{"formula": "B2 Cr1 W1", "sg": "Amm2, orthorhombic", "xc": "GGA-PBEsol", "lowest optical phonon at the zone centre (negative if imaginary) [cm⁻¹]": 226.6}
{"formula": "Co2 Ge2 Y1", "sg": "P4/nmm, tetragonal", "xc": "r2SCAN meta-GGA", "field gradient Vzz (Y) [×10²¹ V/m²]": 1.92, "field gradient's asymmetry (Y)": 0.24}